Simulation summary

At the r²SCAN level, orthorhombic Sn4Mg4Ba3 (Immm, orthorhombic) shows an average QTAIM atomic volume of Ba of 29.4 Å3, an average QTAIM atomic volume of Mg of 9.8 Å3 and an average QTAIM atomic volume of Sn of 52.7 Å3.

According to r²SCAN, LaCm3O4Cl4 (Amm2) has an average QTAIM atomic volume of La of 18.5 Å3, an average Bader volume of Cm of 17.8 Å3, an average QTAIM atomic volume of O of 12.1 Å3 and an average QTAIM atomic volume of Cl of 25.4 Å3.

According to r²SCAN, TaVSi (P4/nmm) has an average QTAIM atomic volume of Ta of 15.3 Å3, an average QTAIM atomic volume of V of 10.7 Å3 and an average QTAIM atomic volume of Si of 17.5 Å3.

According to r2SCAN+rVV10, trigonal Ca3Te2Se (P-3m1, trigonal) has an average QTAIM atomic volume of Ca of 14.4 Å3, an average QTAIM atomic volume of Te of 47.5 Å3 and an average QTAIM atomic volume of Se of 40.5 Å3.

According to r²SCAN, monoclinic In5Pd2Mg5 (C2/m, monoclinic) has an average QTAIM atomic volume of Mg of 8.0 Å3, an average QTAIM atomic volume of Pd of 29.1 Å3 and an average QTAIM atomic volume of In of 32.4 Å3.

According to r²SCAN, Tl2Mo2O7 (P-1) has an average QTAIM atomic volume of Tl of 28.6 Å3, an average QTAIM atomic volume of Mo of 10.0 Å3 and an average QTAIM atomic volume of O of 15.7 Å3.

At the r2SCAN+U level, orthorhombic InFe17O24 (Imm2, orthorhombic) shows an average QTAIM atomic volume of Fe of 8.6 Å3, an average QTAIM atomic volume of In of 13.9 Å3 and an average QTAIM atomic volume of O of 12.4 Å3.

According to r²SCAN, tetragonal ZnLiRbS2 (I-4m2, tetragonal) has an average QTAIM atomic volume of Rb of 27.1 Å3, an average QTAIM atomic volume of Li of 3.2 Å3, an average QTAIM atomic volume of Zn of 13.7 Å3 and an average QTAIM atomic volume of S of 32.0 Å3.